Simulation summary

PBE run on LaRhO3 in No. 62 finished: total magnetic moment = 0.00 μB/formula unit
r2SCAN run on LaV3SiBi in No. 38 (remark: the magnetic order is undecided) finished: total magnetic moment = 0.50 μB/formula unit
HSE06 run on PrBO3 in Pnma (remark: 4f moments left out) finished: total magnetic moment = 0.00 μB/formula unit
r2SCAN+rVV10 run on LiMg2InO4 in No. 65 finished: total magnetic moment = 0.00 μB/formula unit